First-principles data

| Compound | Space group | System | Functional | Remark | Result |
|---|---|---|---|---|---|
| Mg2Zn2STe3 | Pmm2 | +3% uniaxial strain along [100] | r²SCAN | - | frequency of the lowest Γ-point optical mode (negative values denote imaginary frequencies) 49.84 cm⁻¹; direction-averaged optical dielectric constant 5.991; orientationally averaged refractive index in the long-wavelength limit 2.448 |
| In2Ga3P4Sb | R3m | -1.6% biaxial strain in the (0001) plane | PET-MAD-S 1.6 (machine-learned potential) | - | frequency of the lowest Γ-point optical mode (negative values denote imaginary frequencies) 38.54 cm⁻¹ |
| K2HfBrI5 | I4mm | - | r²SCAN | - | frequency of the lowest Γ-point optical mode (negative values denote imaginary frequencies) -30.98 cm⁻¹; direction-averaged optical dielectric constant 3.717; orientationally averaged refractive index in the long-wavelength limit 1.928; birefringence Δn (ne − no) -0.035 |
| PdNi2AuIn2 | Cmmm | - | PET-OMat-S (machine-learned potential) | - | frequency of the lowest Γ-point optical mode (negative values denote imaginary frequencies) 40.97 cm⁻¹ |
| WTiV2C4 | #25 | - | GGA-PBEsol | - | frequency of the lowest Γ-point optical mode (negative values denote imaginary frequencies) 61.58 cm⁻¹ |
| Ru2Rh2Co | #71 | - | GGA-PBEsol | - | frequency of the lowest Γ-point optical mode (negative values denote imaginary frequencies) 131.6 cm⁻¹ |
| Ti5Ru | #65 | - | CHGNet 0.3.0 (machine-learned potential) | doubtful: it relaxed to a cell whose proportions differ from the given one's by over 8% | frequency of the lowest Γ-point optical mode (negative values denote imaginary frequencies) -64.80 cm⁻¹ |
| KLaTl2I6 | R3 | - | r²SCAN | - | frequency of the lowest Γ-point optical mode (negative values denote imaginary frequencies) 22.79 cm⁻¹ |
| ordered In0.5Al0.5N | #115 | at 6 GPa | GGA-PBEsol | - | frequency of the lowest Γ-point optical mode (negative values denote imaginary frequencies) 201.4 cm⁻¹ |
| VPd | #51 | - | HSE | - | frequency of the lowest Γ-point optical mode (negative values denote imaginary frequencies) -224.2 cm⁻¹ |
| Mg2ZnC3N6 | #12 | at 4 GPa | r²SCAN | - | frequency of the lowest Γ-point optical mode (negative values denote imaginary frequencies) 144.0 cm⁻¹; direction-averaged optical dielectric constant 3.635; orientationally averaged refractive index in the long-wavelength limit 1.907 |
| In4GaP4As | #119 | - | r²SCAN | - | frequency of the lowest Γ-point optical mode (negative values denote imaginary frequencies) 49.28 cm⁻¹ |
| In2PAs | P3m1 | - | SevenNet-0 (machine-learned potential) | - | frequency of the lowest Γ-point optical mode (negative values denote imaginary frequencies) 37.27 cm⁻¹ |
| BaYCuSe3 | Cmcm | -1% biaxial strain in the (001) plane | GGA-PBEsol | - | frequency of the lowest Γ-point optical mode (negative values denote imaginary frequencies) 47.96 cm⁻¹ |
| Li2BaSrSb2 | P-3m1 | - | GGA-PBEsol | - | frequency of the lowest Γ-point optical mode (negative values denote imaginary frequencies) 66.26 cm⁻¹ |
| LiAgZnIn | #216 | - | PET-OMAD-S (machine-learned potential) | - | frequency of the lowest Γ-point optical mode (negative values denote imaginary frequencies) 107.8 cm⁻¹ |